| Crystal | Space group | Functional | Result |
|---|---|---|---|
| SbTe2 | P2_1/m, No. 11 | r²SCAN+D4 | unit-cell volume (Z = 4) 426.5 Å³; volume per atom 35.54 Å³ |
| WAlCl8 | Cmcm, No. 63 | r²SCAN+U+rVV10 | unit cell volume 1050 Å³; number of formula units Z 4 |
| FeBiCl4 | P4/nnc, No. 126 | DFT-r2SCAN | conventional cell volume (24 atoms) 694.3 Å³; volume per atom 28.93 Å³ |
| LaSF | P6_3/mmc, No. 194 | PBEsol+D3(BJ) | volume of the unit cell 110.4 Å³; number of formula units Z 2 |
| K2P4O11 | C2, No. 5 | DFT-PBEsol | volume of the conventional unit cell (34 atoms) 555.6 Å³; volume per atom 16.34 Å³ |
| ZrCo6Ga6 | Immm | DFT-r2SCAN | volume of the conventional unit cell (Z = 2) 347.1 Å³ |
| RbNaI2O6 | P2_1/c, No. 14 | DFT-r2SCAN | cell volume V 363.4 Å³; number of formula units Z 2 |
| Pb2Co2Ca | I4/mmm, No. 139 | DFT-r2SCAN | unit cell volume 211.5 Å³; number of atoms in the cell 10 |
| ZnSr2SiS5 | P2_1/c, No. 14 | r²SCAN+rVV10 | conventional cell volume (Z = 4) 847.4 Å³; volume per atom 23.54 Å³ |
| Cu8GeS6 | Pmn21 | DFT-HSE06 | unit cell volume 486.6 Å³; number of formula units Z 2; volume per atom 16.22 Å³ |
| ZnCdO2 | I4_1/amd, No. 141 | DFT-PBEsol | unit cell volume 182.9 Å³; number of formula units Z 4; volume per atom 11.43 Å³ |
| ZnCd2STe2 | Imm2, No. 44 | DFT (LDA) | unit cell volume (12 atoms) 333.1 Å³ |
| AlTlCu2S3Se | P1, No. 1 | PET-MAD-S 1.6 (machine-learned potential) | unit cell volume (Z = 1) 168.3 Å³ |
| TlNaK2P2 | Ibam, No. 72 | r²SCAN+rVV10 | volume of the unit cell 660.7 Å³; number of formula units Z 4; volume per atom 27.53 Å³ |
| SnZrCa2O6 | R3, No. 146 | DFT-r2SCAN | conventional cell volume (hexagonal axes) 388.5 Å³; number of atoms in the cell 30 |
| Sm4BaSi3O12Se | P-6, No. 174 | DFT-r2SCAN | unit cell volume 586.7 Å³; number of formula units Z 2 |